First-principles data

formula & space group & functional & result \\
\hline
CaIr(BO$_3$)$_2$ & R-3 & r²SCAN & cell volume (hexagonal axes) 318.0 Å³; number of atoms in the cell 30 \\
TiTa$_2$Mo$_5$ & I4/mmm & GGA-PBEsol & cell volume 253.0 Å³; number of atoms in the cell 16 \\
rutile GeO$_2$ & - & r²SCAN & cell volume (Z = 2) 55.91 Å³; volume per atom 9.319 Å³ \\
BaZrAu2Ga2 & Amm2 & BEEF-vdW & cell volume 285.7 Å³; number of atoms in the cell 12 \\
AcWN$_3$ & R3c & r²SCAN & cell volume (hexagonal axes) 407.7 Å³; number of atoms in the cell 30 \\
TaRu$_2$CrN$_4$ & R3m & GGA-PBEsol & cell volume (hexagonal axes) 233.2 Å³; number of formula units Z 3 \\
HfLiZn & P-6m2 & r²SCAN & cell volume 50.15 Å³; number of formula units Z 1 \\
MgZnW$_2$O$_8$ & P2 & CHGNet 0.3.0 (machine-learned potential) & cell volume 138.3 Å³; number of atoms in the cell 12; volume per atom 11.52 Å³ \\